DFT results

[LAK] LaYO3 (lanthanum yttrium oxide) (R-3, #148): unit cell volume (hexagonal axes) = 495.1 Å³, number of formula units Z = 6, volume per atom = 16.50 Å³
[SevenNet-0 (machine-learned potential)] Pb6S5Te (C2/m): conventional cell volume = 685.1 Å³, number of formula units Z = 2